Computed values

formula & space group & system & method & remark & result \\
\hline
Ca1 Ir2 Ta1 V1 & I-4m2 & - & r2SCAN & - & optical dielectric constant (real part, 633 nm) 4.8; optical dielectric constant (imaginary part, 633 nm) 15 \\
NbFeSb half-Heusler & - & - & r2SCAN & - & ΔE(VB1–VB2) 0.00 eV \\
BaAg9Zn3 & C2/m & - & r2SCAN & - & atomic volume 18.8 Å^3/atom \\
Hf1 Si2 Ta2 & P4/mbm & - & MACE-MPA-0 (machine-learned potential) & - & E$_{form}$ -0.62 eV/atom \\
Cd1 Ga4 Sb4 Se1 & R3m & - & r²SCAN+rVV10 and r²SCAN & - & Fröhlich α (electrons) 0.044; polaron binding energy E$_{pol}$ (electron) 1.1 meV; polaron mass for electrons 0.038 m_e; hole Fröhlich parameter α$_h$ 0.130; binding energy of the hole polaron 3.3 meV; mean energy of the longitudinal polar phonons 25 meV \\
O1 Te3 Zn4 & P-43m & - & rVV10 & doubtful & electronic density of states near the Fermi level (within about 0.2 eV) 0.313 states/eV per atom \\
I4 Pt1 Rb2 & I4/mmm & - & r²SCAN+rVV10 & - & ΔE(VB1–VB2) 0.00 eV \\
hexagonal Ru$_2$B$_3$ (10-12) on an orthorhombic ScAlN$_2$ (010) [wurtzite (10-10)] substrate & - & - & r²SCAN+rVV10 & this method failed a lab check: work of separation & interfacial work of separation 2.86 J/m^2 \\
CrPd3Au & C2/c & spins alternating (001) planes & r²SCAN-L & - & magnetic moment per atom 0.00 Bohr magnetons per atom \\
Li1 Rb5 Sb2 & P6$_3$/mmc & - & r²SCAN+rVV10 & - & EFG tensor eigenvalue V$_{zz}$ for Li -0.36 ×10²¹ V/m²; Li quadrupolar asymmetry parameter η$_Q$ 0.00; abs(C$_Q$) for Li 0.352 MHz; position of the highest-frequency peak in the lithium NQR spectrum 0.176 MHz; EFG tensor eigenvalue V$_{zz}$ for Sb -1.40 ×10²¹ V/m²; Sb quadrupolar asymmetry parameter η$_Q$ 0.00 \\
BaNiZr2N4 & Cmcm & - & r2SCAN & - & EFG tensor eigenvalue V$_{zz}$ for Ba 13.4 ×10²¹ V/m²; Ba quadrupolar asymmetry parameter η$_Q$ 0.68; abs(C$_Q$) for Ba 76.5 MHz; position of the highest-frequency peak in the barium NQR spectrum 41.1 MHz; EFG tensor eigenvalue V$_{zz}$ for Ni -2.66 ×10²¹ V/m²; Ni quadrupolar asymmetry parameter η$_Q$ 0.52 \\
Al1 Ba1 Mg11 & C2/m & - & r2SCAN & - & EFG tensor eigenvalue V$_{zz}$ for Ba 2.58 ×10²¹ V/m²; Ba quadrupolar asymmetry parameter η$_Q$ 0.49; abs(C$_Q$) for Ba 14.7 MHz; position of the highest-frequency peak in the barium NQR spectrum 7.65 MHz; EFG tensor eigenvalue V$_{zz}$ for Al 0.63 ×10²¹ V/m²; Al quadrupolar asymmetry parameter η$_Q$ 0.96 \\